triclinic Cs11InNb4Te4S12 (P1) / r2SCAN+rVV10 / volume of the unit cell: 1206 Å³ / number of formula units Z: 1